With BEEF-vdW, we obtain for TiAlO3 (#62) a cell volume of 186.4 Å³, a number of atoms in the cell of 20 and a volume per atom of 9.320 Å³.